With hybrid DFT (HSE06), we obtain for GaSe (space group Pnnm) a volume of the unit cell (Z = 4) of 212.9 Å³ and a volume per atom of 26.61 Å³.
Calculations on Bi$_3$La$_7$O$_6$S$_9$ (space group Cm) with rev-vdW-DF2 yield a volume of the unit cell (50 atoms) of 1176 Å³ and a volume per atom of 23.52 Å³.
Calculations on Fe$_4$SrKAs$_4$ (space group P4/mmm) with DFT (r2SCAN) yield a volume of the unit cell (Z = 1) of 207.8 Å³.
Calculations on LiBeN (space group Pbcm) with rev-vdW-DF2 yield a volume of the unit cell of 86.76 Å³ and a number of formula units Z of 4.
Calculations on Mo$_2$Nb$_6$Ta (space group C2/m) with DFT (r2SCAN) yield a volume of the unit cell of 313.4 Å³, a number of formula units Z of 2 and a volume per atom of 17.41 Å³.
Calculations on Hg$_3$Mg$_2$STe$_4$ (space group R3m) with vdW-DF-cx yield a volume of the unit cell (hexagonal axes, 30 atoms) of 1000 Å³.
With DFT-PBE, we obtain for RuFe$_2$Mn$_3$As$_3$ (space group Amm2) a volume of the unit cell of 246.7 Å³ and a number of formula units Z of 2.
With SevenNet-l3i5 (machine-learned potential), we obtain for SrCs$_2$Te$_2$O$_8$ (space group R$\bar{3}$m) a volume of the unit cell (hexagonal axes, Z = 3) of 809.0 Å³ and a volume per atom of 20.74 Å³.
With AM05, we obtain for PtCu2In (space group I-4m2) a volume of the unit cell (Z = 2) of 116.5 Å³.
With hybrid DFT (HSE06), we obtain for SrCaSe4 (space group P2/c) a volume of the unit cell of 345.2 Å³, a number of formula units Z of 2 and a volume per atom of 28.77 Å³.
Calculations on Rh$_2$LiAs (space group Fm$\bar{3}$m) with DFT (r2SCAN) yield a volume of the unit cell (Z = 4) of 203.0 Å³ and a volume per atom of 12.69 Å³.
Calculations on BeCu$_2$SiS$_4$ (space group I$\bar{4}$2m) with DFT (r2SCAN) yield a volume of the unit cell (16 atoms) of 265.6 Å³ and a volume per atom of 16.60 Å³.